Calculated properties

Within PET-OMAD-S (machine-learned potential), NbTa2W3 [Cmm2] is found to have a softest optical mode frequency at q = 0 (negative if unstable) of 47.20 1/cm.

Within PBEsol, Mg₃HfTi₂Ir₃Ga₃ [#44] (remark: doubtful) is found to have a static relative permittivity of 37.

Within HSE06, Li₄CrF₇ [#216] is found to have a theoretical minimum direct band gap of 5.68 eV.

Within r²SCAN with HSE06 band edges, a zinc-on-indium antisite in Ag₂ZnIn₂S₅ [#8] (Wyckoff 2a (0.81, 0, 0.8), at the chemical potential limit that most favors the defect) is found to have a defect formation energy of the 0 charge state for E_F at the valence band edge of 0.52 eV and a defect formation energy of the -1 charge state for E_F at the valence band edge of 0.63 eV.

RbPaBr5 [C2/c] was studied in r²SCAN+rVV10, where its density of states effective mass for electrons equals 12 m₀, its conduction band effective density of states N_c at room temperature equals 1e+21 cm⁻³, its splitting between the lowest CB and the next like-spin CB equals 0.10 eV, its valence-band density-of-states effective mass equals 27 m₀, its N_V (300 K) equals 3.4e+21 cm⁻³ and its separation of the two highest valence bands in the VBM spin channel equals 2.02 eV.

The (100) surface of FeTi2Si2 [P4/mbm] (9.0 Å film) was studied in r2SCAN (remark: doubtful), where its average nearest-neighbor distance ⟨d_NN⟩ equals 2.448 Å, its height difference between the highest and lowest nuclei in the film equals 8.210 Å and its shortest interatomic distance equals 2.343 Å.

Within r2SCAN, ScMnNiSi2 [I-4m2] is found to have a number of 3d electrons per scandium atom in filled states of 1.9, an occupied Sc 3d band center relative to the Fermi level of -2.36 eV, a number of 3d electrons per manganese atom in filled states of 5.8, an occupied Mn 3d band center relative to the Fermi level of -2.90 eV, a number of 3d electrons per nickel atom in filled states of 8.9 and an occupied Ni 3d band center relative to the Fermi level of -2.48 eV.

Within r²SCAN+rVV10, a (111)-oriented YBiTe surface [#129] is found to have a surface energy γ of 0.6 J m-2.

Within r²SCAN+rVV10, 1T-Ta₂CS₂ is found to have a Re(ε) at 633 nm of 6.3 and an absorptive part ε_2 of the complex permittivity for 633 nm light of 2.5.

Within r²SCAN+rVV10, GdInCl₆ [#5] is found to have a magnetic moment per atom of 0.9 μB per atom.

MoRhPt₂ [#25] was studied in r2SCAN, where its imaginary part of the dielectric constant due to interband transitions at 0.5 eV equals 78, its imaginary part of the dielectric constant due to interband transitions at 0.75 eV equals 62, its imaginary part of the dielectric constant due to interband transitions at 1 eV equals 58, its imaginary part of the dielectric constant due to interband transitions at 1.25 eV equals 54, its imaginary part of the dielectric constant due to interband transitions at 1.5 eV equals 51 and its imaginary part of the dielectric constant due to interband transitions at 2 eV equals 47.

ordered CdSnS₀.₅SeTe₀.₅ [#25] was studied in PET-MAD-S 1.6 (machine-learned potential), where its softest optical mode frequency at q = 0 (negative if unstable) equals -60.58 1/cm.

Within r²SCAN with HSE06 band edges, La on Sr's site in Sr4Zr3TiO12 [P-1] (site 2i at 0.5 0.98 0.74, in the growth that favours it most) (remark: further charges may be stable) is found to have a ΔH_f (E_F = E_VBM + E_g/2) of -1.38 eV.

Fr2KPuBr6 [Fm-3m] was studied in r²SCAN+rVV10, where its Pu magnetic moment equals 4.78 Bohr magnetons.

Within r2SCAN, Y₁₂Co₆Bi [#204] is found to have a magnetic moment per atom of 0.1 μB per atom.

double perovskite NaBa₂IO₆ was studied in r2SCAN, where its maximum polar-mode LO frequency ω_LO equals 734 1/cm.

ScNiAl₂ [#63] was studied in r2SCAN, where its TCR at room temperature equals 0.39 % per K, its electrical resistivity at 77 K equals 1.8 μΩ-cm, its 8 nm wire resistivity at room temperature along the best of three axes equals 21 μΩ-cm, its current-weighted electron mean free path at room temperature equals 10 nm, its τ_Drude (300 K) equals 17 fs and its electron thermal conductivity k_e at room temperature (WF law) equals 43 W/mK.

Within PBE0, a defect pair of zinc on the indium site and zinc on the indium site in cubic In₂O₃ is found to have a trap level E_t − E_v (0/2−) of 2.09 eV.

Within PBEsol, HfTiN [#129] is found to have a bulk elastic modulus of 200 GPa.

A neutral antimony vacancy in Ti₁₀Al₃Sb₃ [#189] (32-atom supercell, elemental reference states) was studied in LDA (remark: doubtful: it includes the strain energy of another functional's geometry), where its E_form equals 4.5 eV.

Pd₃Ag₅ [#65] was studied in r²SCAN+rVV10, where its ratio of the two largest principal plasma energies (smaller/larger) equals 0.99, its flat-surface solar absorptance equals 35 %, its luminous transmittance in daylight (10 nm film) equals 34 %, its plasmonic quality factor −ε_1/ε_2 at 633 nm equals 0.43, its reflectance R at λ = 633 nm equals 58 % and its reflectivity difference ΔR between polarisations at λ = 633 nm equals 2 points.

ordered AgAl₀.₅In₀.₅Se₀.₅S₁.₅ [#1] was studied in HSE06, where its enthalpy of formation equals -0.7 eV/atom.

Ac₄NiGa₃O₁₂ [#139] was studied in r²SCAN+U, where its mean atoms-in-molecules (AIM) charge on Ni equals 1.46 e, its mean atoms-in-molecules (AIM) charge on Ga equals 2.00 e, its mean atoms-in-molecules (AIM) charge on Ac equals 2.29 e and its mean atoms-in-molecules (AIM) charge on O equals -1.38 e.

Cd₂GeAs₄ [#62] was studied in r2SCAN, where its 1D u_rms(Cd) at 0 K equals 0.047 Å, its 1D u_rms(Ge) at 0 K equals 0.042 Å and its 1D u_rms(As) at 0 K equals 0.043 Å.